r²SCAN+rVV10 gives Ba3Au4Sb4 in C2/m a states at Fermi level with spin-orbit coupling of 0.19 per eV per atom.

r²SCAN gives Sn2MnSc6 in P-62m, no. 189 a states at Fermi level with spin-orbit coupling of 0.71 per eV per atom.

r²SCAN predicts that Pt3RhY2Si4 in P-4m2, no. 115 has a states at Fermi level with spin-orbit coupling of 0.40 per eV per atom and a cohesive energy with spin-orbit coupling of 5.93 eV/atom.

r²SCAN gives Al6AuCa in P4/mmm, no. 123 a states at Fermi level with spin-orbit coupling of 0.15 per eV per atom.

r²SCAN predicts that ScMgAu2Ga2 in P-3m1 has a states at Fermi level with spin-orbit coupling of 0.35 per eV per atom.

r²SCAN gives Au2Ca6P in P2_1/c, no. 14 a states at Fermi level with spin-orbit coupling of 0.50 per eV per atom.

r²SCAN predicts that Ir6YB5 in C2/m, no. 12 has a states at Fermi level with spin-orbit coupling of 0.24 per eV per atom and a cohesive energy with spin-orbit coupling of 6.60 eV/atom.

r²SCAN predicts that ZrHf4Sc3N8 in R-3m, no. 166 has a states at Fermi level with spin-orbit coupling of 0.24 per eV per atom and a cohesive energy with spin-orbit coupling of 7.06 eV/atom.

r²SCAN gives Al2Pt8Zr in Immm, no. 71 a states at Fermi level with spin-orbit coupling of 0.56 per eV per atom and a cohesive energy with spin-orbit coupling of 5.70 eV/atom.

r²SCAN+rVV10 gives AuY4Te3 in Cmmm, no. 65 a states at Fermi level with spin-orbit coupling of 0.57 per eV per atom.

r²SCAN gives ThGeSe in I4/mmm, no. 139 a states at Fermi level with spin-orbit coupling of 0.16 per eV per atom.

r²SCAN+rVV10 predicts that La6BiAs2Te3 in C2/m has a states at Fermi level with spin-orbit coupling of 0.41 per eV per atom.

r²SCAN predicts that SnSc2Ge in P2_1/m, no. 11 has a states at Fermi level with spin-orbit coupling of 0.48 per eV per atom.

r²SCAN predicts that Ce3ReN6 in Cmc21 has a states at Fermi level with spin-orbit coupling of 0.87 per eV per atom.

r²SCAN+rVV10 predicts that Ca2SbSe in C2/m, no. 12 has a states at Fermi level with spin-orbit coupling of 0.29 per eV per atom.

r²SCAN gives Mo4WSc in C2/m, no. 12 a states at Fermi level with spin-orbit coupling of 0.63 per eV per atom.

r²SCAN gives PbMgLi2 in Fm-3m, no. 225 a states at Fermi level with spin-orbit coupling of 0.22 per eV per atom.

r²SCAN predicts that PtNiCaGe2 in I-4m2, no. 119 has a states at Fermi level with spin-orbit coupling of 0.58 per eV per atom.

r²SCAN predicts that Au2CuMg in P4/mmm, no. 123 has a states at Fermi level with spin-orbit coupling of 0.26 per eV per atom.

r²SCAN predicts that SnTi2 in P6_3/mmc, no. 194 has a states at Fermi level with spin-orbit coupling of 0.26 per eV per atom.

r²SCAN predicts that Au11CaSi in C2/m, no. 12 has a states at Fermi level with spin-orbit coupling of 0.31 per eV per atom.

r²SCAN gives Bi2Hf4SbP in P-3m1, no. 164 a states at Fermi level with spin-orbit coupling of 0.25 per eV per atom.

r²SCAN predicts that Pt2Mg in Cmcm, no. 63 has a states at Fermi level with spin-orbit coupling of 0.46 per eV per atom and a cohesive energy with spin-orbit coupling of 4.64 eV/atom.

r²SCAN gives Pt8Ti2Ge in Immm, no. 71 a states at Fermi level with spin-orbit coupling of 0.23 per eV per atom.